Calculated properties

## Ti4CrBi2 (space group I4/mcm)
r2SCAN meta-GGA results
conventional cell volume (Z = 4): 565.3 Å³
volume per atom: 20.19 Å³

## rhombohedral Bi$_{2}$LaO$_{6}$Sc (space group R3)
DFT (PBE) results
conventional cell volume (hexagonal axes, 30 atoms): 478.8 Å³

## Sc2ZnGeO5 (space group P3m1)
r²SCAN+rVV10 results
conventional cell volume: 108.7 Å³
number of formula units Z: 1

## monoclinic Ag$_{2}$GaSbTe$_{4}$ (space group C2)
PET-MAD-S 1.6 (machine-learned potential) results
conventional cell volume (16 atoms): 546.3 Å³

## rhombohedral As$_{3}$Cd$_{4}$Rb (space group R-3m)
r2SCAN meta-GGA results
conventional cell volume (hexagonal axes, Z = 3): 655.7 Å³

## rhombohedral Dy$_{2}$In$_{2}$PdPt$_{3}$ (space group R3m)
DFT (PBE) results
conventional cell volume (hexagonal axes): 472.6 Å³
number of formula units Z: 3

## Sc4Pt3Sn (space group R-3m)
r2SCAN meta-GGA results
conventional cell volume (hexagonal axes): 451.7 Å³
number of atoms in the cell: 24

## tetragonal Co$_{6}$TaW (space group P4/mmm)
WC results
conventional cell volume: 91.51 Å³
number of formula units Z: 1

## monoclinic B$_{3}$O$_{6}$Sc (space group C2)
DFT (PBEsol) results
conventional cell volume: 232.9 Å³
number of formula units Z: 2

## NiFeOS (space group R3m)
PET-OMat-S (machine-learned potential) results
remark: doubtful: it relaxed to a cell whose proportions differ from the given one's by over 8%
conventional cell volume (hexagonal axes, 12 atoms): 156.4 Å³

## CaPd2Ge2 (space group I4/mmm)
r2SCAN meta-GGA results
conventional cell volume (10 atoms): 187.6 Å³

## tetragonal FePt$_{2}$ (space group I4$_{1}$/amd)
r2SCAN meta-GGA results
conventional cell volume: 346.6 Å³
number of formula units Z: 8